1. Sc3PTe (space group P21/m): r²SCAN plasma frequency ω<sub>p</sub> 1.86 eV, v<sub>F</sub>,rms 2.37 ×10⁵ m/s, ρ<sub>0</sub> × λ 35.3 ×10⁻¹⁶ Ω m², ω<sub>p</sub>,min 1.54 eV, max. plasma freq. 2.17 eV, resistivity–mean free path product along the best axis 26.1 ×10⁻¹⁶ Ω m²
2. AuScZn<sub>2</sub> (space group Fm-3m): r²SCAN plasma frequency ω<sub>p</sub> 4.86 eV, v<sub>F</sub>,rms 7.22 ×10⁵ m/s, ρ<sub>0</sub> × λ 15.3 ×10⁻¹⁶ Ω m²